Calculated properties

r²SCAN+rVV10 run on rhombohedral tungsten ditelluride in No. 160, T = 600 K finished: median speed (heat carriers along the best direction) = 1.8 km/s, median lifetime (heat carriers along the best direction) = 22 ps
r2SCAN run on orthorhombic CaTi2SnO6 in No. 38, T = 300 K finished: median speed (heat carriers along the worst direction) = 2.1 km/s, median lifetime (heat carriers along the worst direction) = 9.6 ps
r2SCAN run on tetragonal rubidium uranate in No. 139, T = 600 K finished: median speed (heat carriers along the best direction) = 2.1 km/s, median lifetime (heat carriers along the best direction) = 1.6 ps
r2SCAN run on monoclinic AgScW2O8 in No. 15, T = 300 K finished: median speed (heat carriers along the best direction) = 2.0 km/s, median lifetime (heat carriers along the best direction) = 8.9 ps
r2SCAN run on rhombohedral LaCr4Se8 in No. 166, T = 600 K finished: median speed (heat carriers along the worst direction) = 1.3 km/s, median lifetime (heat carriers along the worst direction) = 11 ps
r2SCAN run on clinopyroxene ZnSiO3 in C2/c, at 600 K finished: median speed (heat carriers along the best direction) = 2.6 km/s, median lifetime (heat carriers along the best direction) = 0.60 ps
r2SCAN run on monoclinic SrSbO2F in No. 11, T = 300 K finished: median speed (heat carriers along the worst direction) = 1.3 km/s, median lifetime (heat carriers along the worst direction) = 13 ps
r²SCAN+U run on SrMn4O8 in C2/m, at 600 K finished: median speed (heat carriers along the best direction) = 4.1 km/s, median lifetime (heat carriers along the best direction) = 1.4 ps
r²SCAN+rVV10 run on orthorhombic MnOSe in No. 62, T = 600 K finished: median speed (heat carriers along the worst direction) = 1.4 km/s, median lifetime (heat carriers along the worst direction) = 39 ps
r²SCAN+rVV10 run on monoclinic La2Cl5 in No. 11, T = 300 K finished: median speed (heat carriers along the best direction) = 1.7 km/s, median lifetime (heat carriers along the best direction) = 10 ps
r2SCAN run on monoclinic holmium oxysulfate in No. 15, T = 600 K finished: median speed (heat carriers along the best direction) = 1.8 km/s, median lifetime (heat carriers along the best direction) = 2.1 ps
r²SCAN+rVV10 run on trigonal WTeSe in No. 164, T = 600 K finished: median speed (heat carriers along the best direction) = 1.9 km/s, median lifetime (heat carriers along the best direction) = 23 ps
r²SCAN+U run on monoclinic MnGaIrO6 in No. 15, T = 300 K finished: median speed (heat carriers along the worst direction) = 2.0 km/s, median lifetime (heat carriers along the worst direction) = 15 ps
r2SCAN run on hexagonal CaRh3B2 in No. 191, T = 300 K finished: median speed (heat carriers along the worst direction) = 2.0 km/s, median lifetime (heat carriers along the worst direction) = 11 ps
r2SCAN run on Na2TiOS2 in P21/c, at 300 K finished: median speed (heat carriers along the worst direction) = 1.7 km/s, median lifetime (heat carriers along the worst direction) = 8.3 ps
r2SCAN run on orthorhombic BaAu2GeS4 in No. 20, T = 300 K finished: median speed (heat carriers along the best direction) = 1.1 km/s, median lifetime (heat carriers along the best direction) = 9.9 ps
r²SCAN+U run on monoclinic CrSnO4 in No. 12, T = 600 K finished: median speed (heat carriers along the worst direction) = 3.0 km/s, median lifetime (heat carriers along the worst direction) = 4.9 ps
r²SCAN+rVV10 run on epsilon-indium monoselenide, T = 600 K finished: median speed (heat carriers along the worst direction) = 0.96 km/s, median lifetime (heat carriers along the worst direction) = 32 ps
r2SCAN run on hexagonal Nb3S4 in No. 176, T = 600 K finished: median speed (heat carriers along the worst direction) = 2.1 km/s, median lifetime (heat carriers along the worst direction) = 9.5 ps
r²SCAN+U run on triclinic CrNbF6 in No. 2, T = 300 K finished: median speed (heat carriers along the worst direction) = 1.6 km/s, median lifetime (heat carriers along the worst direction) = 2.1 ps